Computed values

At the GGA-PBEsol level, HfZr5VSb2 (hafnium zirconium vanadium antimonide) (Amm2) shows a cell volume V (Z = 2) of 377.7 Å³ and a volume per atom of 20.98 Å³.
At the r²SCAN level, the Hf-Mn-Co compound HfMnCo2 (Fm-3m) shows a cell volume V of 219.7 Å³ and a number of atoms in the cell of 16.
According to GGA-PBEsol, LaKSiCO6 (Pmn2_1) has a cell volume V of 294.4 Å³ and a number of atoms in the cell of 20.
At the r²SCAN level, M′-neodymium tantalate shows a cell volume V of 159.0 Å³ and a number of formula units Z of 2.